Simulation summary

Compound & Space group & Method & Volume-normalised absorption cross-section of a small spherical particle in water over 400–700 nm [μm²/μm³] & Volume-normalised absorption cross-section of a small spherical particle in water over 700–1350 nm [μm²/μm³] \\
\hline
Ba$_{2}$Ag$_{3}$ZnSn$_{4}$ & P$\bar{4}$m2 & DFT (r2SCAN) & 19 & 8.7 \\
V$_{2}$CrRu$_{3}$ & Cmmm & DFT (r2SCAN) & 7.3 & 3.4 \\
MgCoGa$_{5}$ & P4/mmm & DFT (r2SCAN) & 8.5 & 3.0 \\
LaAgAu4Ga2 & R-3m & DFT (r2SCAN) & 22 & 3.3 \\
Ta$_{4}$Rh$_{5}$Zn & P4/mmm & DFT (r2SCAN) & 12 & 5.8 \\
Y$_{4}$Rh$_{2}$Au & R$\bar{3}$m & DFT (r2SCAN) & 22 & 6.9 \\
YNbB$_{4}$ & Immm & DFT (r2SCAN) & 17 & 5.3 \\
BaSr$_{4}$Al$_{9}$ & R$\bar{3}$m & DFT (r2SCAN) & 15 & 5.9 \\
Ba$_{2}$Pt$_{4}$Ga$_{3}$Bi & P$\bar{4}$m2 & DFT (r2SCAN) & 26 & 4.8 \\
BaBi$_{2}$Sb & P4/mmm & r2SCAN+rVV10 & 19 & 2.6 \\
PdZn$_{3}$Al$_{12}$ & P4/mmm & DFT (r2SCAN) & 4.9 & 1.2 \\
Sc$_{4}$IrGa$_{12}$ & Im$\bar{3}$m & DFT (r2SCAN) & 14 & 3.8 \\